Ca3Rh4Sn2 (C2/m) by r²SCAN → energy above hull 86 meV/atom, cohesive energy 4.41 eV/atom, states at Fermi level 0.61 per eV per atom, unenhanced Sommerfeld coefficient 12.87 mJ/(mol K²), density 6.48 g/cm³, formation energy with spin-orbit coupling -0.569 eV/atom
BiAu2BaSb (P2_1/m) by r2SCAN+rVV10 → energy above hull 0.0 meV/atom, cohesive energy 3.69 eV/atom, states at Fermi level 0.30 per eV per atom, unenhanced Sommerfeld coefficient 3.50 mJ/(mol K²), density 10.52 g/cm³, formation energy with spin-orbit coupling -0.636 eV/atom
ThCu2Bi2O4Te2 (I4/mmm) by r²SCAN → energy above hull 38 meV/atom, cohesive energy 4.67 eV/atom, states at Fermi level 0.009 per eV per atom, unenhanced Sommerfeld coefficient 0.2 mJ/(mol K²), density 9.08 g/cm³, formation energy with spin-orbit coupling -1.483 eV/atom
PdCsS (C2/m) by r2SCAN+rVV10 → energy above hull 58 meV/atom, cohesive energy 3.62 eV/atom, states at Fermi level 0.22 per eV per atom, unenhanced Sommerfeld coefficient 1.53 mJ/(mol K²), density 5.20 g/cm³
Y4SbAs2Se (P2/m) by r2SCAN+rVV10 → energy above hull 18 meV/atom, cohesive energy 5.44 eV/atom, states at Fermi level 0.22 per eV per atom, unenhanced Sommerfeld coefficient 4.24 mJ/(mol K²), density 5.74 g/cm³, formation energy with spin-orbit coupling -1.813 eV/atom
Ti6GeN (R-3m) by r²SCAN → energy above hull 84 meV/atom, cohesive energy 5.31 eV/atom, states at Fermi level 0.44 per eV per atom, unenhanced Sommerfeld coefficient 8.32 mJ/(mol K²), density 5.10 g/cm³
FeHf2Ge2 (C2/m) by r²SCAN → energy above hull 40 meV/atom, cohesive energy 5.60 eV/atom, states at Fermi level 0.40 per eV per atom, unenhanced Sommerfeld coefficient 4.70 mJ/(mol K²), density 11.1 g/cm³, formation energy with spin-orbit coupling -0.571 eV/atom
Ni3Sb5Te (P2/m) by r²SCAN → energy above hull 7 meV/atom, cohesive energy 3.42 eV/atom, states at Fermi level 0.40 per eV per atom, unenhanced Sommerfeld coefficient 8.55 mJ/(mol K²), density 7.86 g/cm³, formation energy with spin-orbit coupling -0.196 eV/atom